DFT results

Ti4N4SO in Cm, #8 by PET-OMat-S (machine-learned potential) -> unit cell volume 339.5 Å³, number of atoms in the cell 20